K<sub>3</sub>(SeO<sub>4</sub>)F [I4/mcm, #140], F vacancy defect, growth conditions giving the lowest defect formation energy by r2SCAN with HSE06 band edges (remark: further charges may be stable) => formation energy with Fermi level in mid gap -0.84 eV
BeGeN<sub>2</sub> [Pna2<sub>1</sub>, #33], substitutional Li impurity at the Be site, at the chemical potentials of the host's decomposition phases by r2SCAN with HSE06 band edges (remark: further charges may be stable) => formation energy with Fermi level in mid gap 0.94 eV
WMoSe4 [P-6m2], interstitial H, in the growth that favours it most by r2SCAN+rVV10 with HSE06 band edges (remark: further charges may be stable) => formation energy with Fermi level in mid gap 1.60 eV
Lu2O3 [Ia-3], interstitial H, in the growth that favours it most by r2SCAN with HSE06 band edges => formation energy with Fermi level in mid gap 1.01 eV
Rb2YScTe4 [P2/m], Te vacancy, site 2n at 0.28 0.5 0.31, in the growth that favours it most by r2SCAN+rVV10 with HSE06 band edges (remark: further charges may be stable) => formation energy with Fermi level in mid gap 0.69 eV
InAl<sub>4</sub>Sb<sub>5</sub> [Imm2, #44], In vacancy defect, growth conditions giving the lowest defect formation energy by r2SCAN+rVV10 with HSE06 band edges (remark: further charges may be stable) => formation energy with Fermi level in mid gap 1.71 eV
LaHPo [P-6m2, #187], substitutional Mg impurity at the La site, growth conditions giving the lowest defect formation energy by r2SCAN with HSE06 band edges => formation energy with Fermi level in mid gap 2.50 eV
MgSn(BO3)2 [R-3], interstitial O, in the growth that favours it most by r2SCAN with HSE06 band edges (remark: further charges may be stable) => formation energy with Fermi level in mid gap 3.90 eV